NaBiWTeO8 [I-4] by r2SCAN shifted to the HSE06 gap + SOC → direct optical absorption onset E$_{onset}$ at 1 μm⁻¹ 4.14 eV, theoretical optical absorption onset relative to E$_g$ 0.08 eV, direct optical absorption onset E$_{onset}$ at 10 μm⁻¹ 4.15 eV, absorption coefficient at 589 nm from direct transitions 0.00 per μm, maximum theoretical PV efficiency for a 0.5-micrometer-thick absorber (direct absorption only) 0.0 %
La$_2$PtSe [P6$_3$/mmc], (11$\bar{2}$0) face, 6.2 Å thick film by DFT-HSE06 (remark: doubtful: this k-mesh is coarse for a metal) → surface electron affinity χ 2.58 eV
CdGe2O2Cl2 [C2/m], on the lattice of CdSn2O2Cl2 by r2SCAN+rVV10 → average nearest-neighbor distance 2.177 angstrom, mean Ge-site bond distance (CN = 3) 2.061 angstrom
Mn$_2$Ni [I4$_1$/amd] by DFT-r2SCAN (remark: metallic, and in good metals electrons carry most of the heat) → K/μ 1.76, longitudinal wave speed c$_L$ 5.36 km/s, transverse sound velocity 3.05 km/s, average acoustic velocity 3.39 km/s, Debye temperature θ$_D$ 433 K, minimum lattice contribution to the thermal conductivity 1.2 W/m·K